Simulation summary

Np<sub>2</sub>Pd<sub>2</sub>In (P4/mbm), Ga-for-In substitution (GaIn), 1 of 6 replaced by BEEF-vdW (remark: not the ground state; doubtful: the cells may be in different spin or electronic states, so their differences needn't come from the stated change) -> density of states within about 0.4 eV of the Fermi energy 1.919 states/eV per atom, spin polarisation of the electronic states near the Fermi level 68.42 %, total magnetization of the cell 48.39 μB
Ti4N3 (Cmmm), -2.25% uniaxial strain along [010] by hybrid DFT (HSE06) -> atomic volume 10 Å³ per atom
CaAu<sub>2</sub>Al<sub>5</sub> (Immm) by DFT (r2SCAN) -> g(E<sub>F</sub>) 0.30 per eV per atom
Zr<sub>2</sub>PtZn (Amm2) by DFT (r2SCAN) -> Zr 4d PDOS at E<sub>F</sub> (states/eV/Zr atom) 1.13, Pt 5d PDOS at E<sub>F</sub> (states/eV/Pt atom) 0.26, Zn 3d PDOS at E<sub>F</sub> (states/eV/Zn atom) 0.025
KHTeOF<sub>4</sub> (P2<sub>1</sub>), conduction-band electrons by r²SCAN + SOC -> 600 K Seebeck coefficient when doped to 1e+18 carriers per cubic centimeter -658 μV/K, 600 K Seebeck coefficient when doped to 1e+19 carriers per cubic centimeter -460 μV/K, 600 K Seebeck coefficient when doped to 1e+20 carriers per cubic centimeter -267 μV/K, 600 K Seebeck coefficient when doped to 1e+21 carriers per cubic centimeter -103 μV/K
SnWO<sub>4</sub>(010)/ZnSnF<sub>6</sub>(01-12) interface by r²SCAN+rVV10 -> ideal work of separation (W<sub>sep</sub>) 0.46 J/m^2, minimum distance across the interface d<sub>min</sub> 2.80 angstrom, interfacial dipole -1.90 eV
Ca<sub>3</sub>SiO (Imma), (011) surface, outermost layer a half-occupied layer of O, subsurface 2 Ca, from the bulk band edges by DFT (r2SCAN) -> surface ionization potential 3.1 eV
Cs<sub>3</sub>GdSb<sub>2</sub>O<sub>6</sub> (P-3m1) by DFT (r2SCAN) -> valence band edge splitting ΔE<sub>v</sub> between spin channels 0.19 eV, opposite-spin CBM relative to the overall CBM 0.03 eV
delafossite YCuO<sub>2</sub> (R-3m), -2% uniaxial strain parallel to [11-20] by r²SCAN+D3(BJ) -> lowest zone-center optical phonon frequency (negative if imaginary) 126.5 cm-1, average electronic part of the relative permittivity 4.671, zero-frequency electronic refractive index (directional average) 2.161
Bi<sub>2</sub>In<sub>2</sub>S<sub>3</sub>O<sub>3</sub> (P1) by MACE-MPA-0 (machine-learned potential) -> atomic volume 21 Å³ per atom
Ac4Ti4O11 (Pm) by r²SCAN+U -> ΔE<sub>hull</sub> 39 meV per atom, mass density 8.08 g/cm³, formation energy per atom including spin-orbit coupling -3.408 eV per atom
Ba<sub>8</sub>IrO<sub>2</sub> (C2/m) by r²SCAN+rVV10 -> n(Ba 5p) per atom summed over filled states 5.9, centre of gravity of the occupied Ba 5p states with respect to the Fermi energy -14.17 eV, n(Ir 5d) per atom summed over filled states 8.9, centre of gravity of the occupied Ir 5d states with respect to the Fermi energy -1.96 eV, n(O 2p) per atom summed over filled states 5.3, centre of gravity of the occupied O 2p states with respect to the Fermi energy -3.84 eV
Tl<sub>2</sub>ScP<sub>2</sub>S<sub>7</sub> (C2) by r²SCAN+rVV10 -> occupied S 3p band center relative to the valence band maximum -2.36 eV
Zr<sub>2</sub>Te (C2/m) by r²SCAN+rVV10 -> average interband contribution to Im(ε) in the 800–2500 nm range 29
Cu<sub>2</sub>InAlS<sub>3</sub>Se (P1), Mn-for-Cu substitution (MnCu) (site 1 of 2), 1 of 8 replaced by hybrid DFT (HSE06) (remark: doubtful: the moment doesn't fit the electron count, so bands are partly filled on this k-mesh) -> calculated largest energy gap near the Fermi level 1.427 eV, calculated E<sub>gap</sub> (HOMO-LUMO) 0.000 eV, total magnetization of the cell 4.25 μB, highest spin moment of any atom 4.389 μB
Rb<sub>2</sub>NiPdCl<sub>6</sub> (Fm-3m) by hybrid DFT (HSE06) -> calculated minimum vertical gap between the valence and conduction bands 2.20 eV
ordered In<sub>0.125</sub>Al<sub>0.875</sub>N (Cm) by DFT (r2SCAN) (remark: signs depend on the cell's orientation) -> piezoelectric constant e<sub>31</sub> 0.00 C/m², piezoelectric constant e<sub>32</sub> 0.15 C/m², piezoelectric constant e<sub>33</sub> -0.12 C/m², piezoelectric constant e<sub>35</sub> -0.33 C/m²
Al<sub>2</sub>TiBr<sub>8</sub> (Pnnm) by r²SCAN+U+rVV10 -> electric field gradient V<sub>zz</sub> at Al -1.42 ×10²¹ V/m², quadrupole asymmetry parameter for aluminum 0.35, magnitude of C<sub>Q</sub>(Al) 5.04 MHz, Al NQR frequency ν<sub>NQR</sub> (highest line) 1.48 MHz, electric field gradient V<sub>zz</sub> at Ti -5.27 ×10²¹ V/m², quadrupole asymmetry parameter for titanium 0.53
Fe4Co2SiGe (P-4m2), 1 + 1 superlattice by WC -> density of states within about 0.4 eV of the Fermi energy 0.608 states/eV per atom, spin polarisation of the electronic states near the Fermi level 5.54 %, highest spin moment of any atom 2.630 μB
Ca3AuN (Pm-3m), -2.4% uniaxial strain along [001] by hybrid DFT (HSE06) -> calculated band gap E<sub>g</sub> 0.0 eV
Ba<sub>2</sub>HgSb<sub>2</sub> (Cmc2<sub>1</sub>) by r²SCAN+rVV10 -> ΔE<sub>hull</sub> 23 meV per atom, energy of cohesion 3.18 eV per atom, mass density 6.38 g/cm³, formation energy per atom including spin-orbit coupling -1.034 eV per atom
Y<sub>4</sub>MgZn<sub>2</sub>Al (R-3m) by DFT (r2SCAN) -> Y 4d PDOS at E<sub>F</sub> (states/eV/Y atom) 1.33, Zn 3d PDOS at E<sub>F</sub> (states/eV/Zn atom) 0.020, Al 3p PDOS at E<sub>F</sub> (states/eV/Al atom) 0.38
Ba2CoOsO6 (P4/mmm), P4/mmm order with 33% unlike pairs by WC (remark: doubtful: it includes the strain energy of another functional's geometry) -> ΔE relative to the Fm-3m configuration 35.26 meV per atom
Na2ZnCl4 (Pnma), at 300 K by DFT (r2SCAN) -> frequency at which the normalised accumulated lattice thermal conductivity for 100 nm crystallites reaches 50% 36 cm-1, frequency at which the normalised accumulated lattice thermal conductivity for 100 nm crystallites reaches 90% 96 cm-1